| formula | symmetry | system | functional | result |
|---|---|---|---|---|
| Ga₀.₀₇₇B₀.₉₂₃N | No. 216 | configurationally random alloy | r²SCAN | average B–N bond length 1.58 Å; average Ga–N bond length 1.81 Å |
| In₀.₇₅Ga₆.₂₅Te₁₀ | No. 155 | configurationally random alloy | r2SCAN+rVV10 | average In–Ga bond length 2.60 Å; average In–Te bond length 2.81 Å; mean nearest-neighbour Ga–Ga distance 2.49 Å; average Ga–Te bond length 2.64 Å |
| SnTe₀.₂₅₉Se₁.₇₄₁ | No. 164 | configurationally random alloy | r2SCAN+rVV10 | average Sn–Se bond length 2.72 Å; average Sn–Te bond length 2.90 Å |
| Sr₀.₇₅Ca₀.₂₅MoO₄ | No. 88 | configurationally random alloy | r²SCAN | average Ca–O bond length 2.50 Å; average Sr–O bond length 2.58 Å |